First-principles data

Within band alignment in G0W0 (on r²SCAN's bands), HgF$_2$·H$_2$O (001) (P2$_1$/m) is found to have a surface ionisation energy by G0W0 of 9.91 eV and a surface electron affinity by G0W0 at the most stable face of 5.28 eV.